Calculated properties

| compound | space group | method | remark | result |
|---|---|---|---|---|
| CdZnGa<sub>3</sub>As<sub>3</sub>S<sub>2</sub> | No. 8 | HSEsol | - | unit-cell volume 442.2 Å³; number of formula units Z 2; volume per atom 22.11 Å³ |
| strontium dioxide (SrO<sub>2</sub>) | No. 15 | DFT (PBEsol) | - | cell volume V 178.2 Å³; number of formula units Z 4 |
| HfPtGe | Pnma | r2SCAN+D4 | - | unit cell volume 200.3 Å³; number of atoms in the cell 12 |
| CuGeON | Pmc21 | r2SCAN+rVV10 | - | unit cell volume (Z = 2) 103.5 Å³ |
| Ge<sub>3</sub>SnO<sub>8</sub> | No. 47 | DFT (PBEsol) | - | conventional cell volume 121.8 Å³; number of formula units Z 1 |
| perovskite lanthanum tungsten nitride | - | DFT (r2SCAN) | - | unit cell volume (hexagonal axes, Z = 6) 388.8 Å³ |
| Co-Au-Ag-In compound CoAuAgIn | No. 216 | DFT (r2SCAN) | not the ground state | cell volume (Z = 4) 272.3 Å³; volume per atom 17.02 Å³ |
| lanthanum yttrium scandium oxide LaY<sub>2</sub>ScO | No. 123 | DFT (r2SCAN) | - | cell volume 122.7 Å³; number of formula units Z 1 |